{"compound": "RuTi3", "space_group": "Fm-3m, #225", "method": "MACE-MPA-0 (machine-learned potential)", "cell volume V [Å³]": 249.8, "number of formula units Z": 4}
{"compound": "RbCuHfSe2S", "space_group": "Cmcm", "method": "DFT (r2SCAN)", "cell volume V (24 atoms) [Å³]": 576.2}
{"compound": "Mo3Rh5", "space_group": "Amm2", "method": "DFT (r2SCAN)", "cell volume V [Å³]": 227.8, "number of formula units Z": 2}
{"compound": "SnCdAg2S2Se2", "space_group": "Fmm2, #42", "method": "PET-OMat-S (machine-learned potential)", "cell volume V (32 atoms) [Å³]": 863.2}
{"compound": "C2H3N3O4SZn", "space_group": "P-1, #2", "method": "r2SCAN+rVV10", "cell volume V [Å³]": 583.5, "number of atoms in the cell": 56, "volume per atom [Å³]": 10.42}
{"compound": "Sc17Co8Ga7", "space_group": "Fm-3m", "method": "DFT (r2SCAN)", "cell volume V (128 atoms) [Å³]": 2271}
{"compound": "Al3Ga2InN6", "space_group": "Cm, #8", "method": "PET-MAD-S 1.6 (machine-learned potential)", "cell volume V [Å³]": 276.7, "number of formula units Z": 2}
{"compound": "PdPtCo2", "space_group": "Cmmm, #65", "method": "DFT (PBE)", "cell volume V (8 atoms) [Å³]": 107.1, "volume per atom [Å³]": 13.39}
{"compound": "TlCuSe2", "space_group": "I-42d, #122", "method": "PET-MAD-S 1.6+D3(BJ) (machine-learned potential)", "cell volume V (Z = 4) [Å³]": 402.7}
{"compound": "Tl3Ho2ScS6", "space_group": "C2/m", "method": "r2SCAN+rVV10", "cell volume V (24 atoms) [Å³]": 589.0}
{"compound": "MnTlO2", "space_group": "C2/m, #12", "method": "r2SCAN+U+rVV10", "cell volume V (Z = 2) [Å³]": 108.6}
{"compound": "tricopper phosphide (Cu3P)", "space_group": "Pm-3m, #221", "method": "DFT (LDA)", "cell volume V (Z = 1) [Å³]": 78.86, "volume per atom [Å³]": 19.72}
{"compound": "HgAg2SiSe3S", "space_group": "Cm, #8", "method": "DFT (r2SCAN)", "cell volume V (Z = 2) [Å³]": 397.0}
{"compound": "AlGa2MnS6", "space_group": "C2/c, #15", "method": "DFT (r2SCAN)", "cell volume V [Å³]": 765.6, "number of atoms in the cell": 40}
{"compound": "Cu2Sc2Ba3O5Te2", "space_group": "I4/mmm, #139", "method": "BEEF-vdW", "cell volume V [Å³]": 539.7, "number of atoms in the cell": 28, "volume per atom [Å³]": 19.27}
{"compound": "Ga5Rh4Ru", "space_group": "P4/m, #83", "method": "DFT (r2SCAN)", "cell volume V [Å³]": 134.9, "number of formula units Z": 1}
{"compound": "Cs2TeI6", "space_group": "Fm-3m", "method": "DFT (PBEsol)", "cell volume V [Å³]": 1564, "number of atoms in the cell": 36}
{"compound": "Cd2SiGeAs4", "space_group": "I-4, #82", "method": "WC", "cell volume V [Å³]": 391.8, "number of atoms in the cell": 16}
{"compound": "Cs2RhOCl5", "space_group": "Cmcm", "method": "r2SCAN+rVV10", "cell volume V [Å³]": 981.7, "number of formula units Z": 4}
{"compound": "Nb3W13", "space_group": "Amm2", "method": "MACE-MPA-0 (machine-learned potential)", "cell volume V (Z = 2) [Å³]": 524.8}
{"compound": "In8As7Sb", "space_group": "P-4m2, #115", "method": "HISS+SOC", "cell volume V [Å³]": 457.8, "number of atoms in the cell": 16, "volume per atom [Å³]": 28.61}
{"compound": "LiB26N26", "space_group": "P-3, #147", "method": "r2SCAN+D4", "cell volume V (53 atoms) [Å³]": 462.7}
{"compound": "W2SeTe3", "space_group": "P3m1, #156", "method": "PBE+D3(BJ)", "cell volume V [Å³]": 138.5, "number of formula units Z": 1}
{"compound": "CrB-type nickel monoboride", "method": "DFT (r2SCAN)", "cell volume V (Z = 4) [Å³]": 63.20}
{"compound": "WNb", "space_group": "Cmmm, #65", "method": "DFT (PBE)", "cell volume V (4 atoms) [Å³]": 67.79}
{"compound": "PtSnGe", "space_group": "F-43m, #216", "method": "r2SCAN+SOC", "cell volume V [Å³]": 245.1, "number of formula units Z": 4, "volume per atom [Å³]": 20.43}
{"compound": "YAgTe2", "space_group": "P-3m1", "method": "hybrid DFT (HSE06)", "cell volume V (Z = 1) [Å³]": 115.6}
{"compound": "C28H20F4N6", "space_group": "P2_1/m, #11", "method": "PET-OMAD-S+D3(BJ) (machine-learned potential)", "cell volume V (116 atoms) [Å³]": 1168, "volume per atom [Å³]": 10.07}
{"compound": "SnSb2Te4", "space_group": "R-3m, #166", "method": "r2SCAN+rVV10", "cell volume V (hexagonal axes) [Å³]": 682.7, "number of atoms in the cell": 21}
{"compound": "Ti3P-type Nb3Si", "method": "DFT (r2SCAN)", "cell volume V [Å³]": 544.5, "number of atoms in the cell": 32}
{"compound": "Y4SiSeS2", "space_group": "P2/m", "method": "DFT (r2SCAN)", "cell volume V [Å³]": 183.6, "number of formula units Z": 1}
{"compound": "C15 Zn2Zr", "space_group": "Fd-3m, #227", "method": "r2SCAN0", "cell volume V [Å³]": 400.8, "number of formula units Z": 8}